Computed values

calcium zirconate (P4mm, tetragonal) by r2SCAN shifted to the HSE06 gap => long-wavelength refractive index 1.92, optical permittivity ε_opt 3.70, n(589 nm) 1.96, long-wavelength birefringence 0.001, birefringence Δn at 589 nm 0.001, constringence 40; vs experiment: CaZrO3 (orthorhombic perovskite, Pnma): refractive index 2.06 (at 589 nm, greatest principal value)
YICl (C2/m, monoclinic) by hybrid DFT (HSE06) => calculated smallest direct gap 1.16 eV, calculated band gap with SOC 1.01 eV
Ti2AlC MAX phase (P63/mmc), (0001) surface by DFT (r2SCAN) => specific surface energy 2.16 J/m^2
dihafnium sulfide (P-3m1, trigonal), (11-20)-oriented surface, 10.3 Å thick layer by hybrid DFT (HSE06) => WF 3.18 eV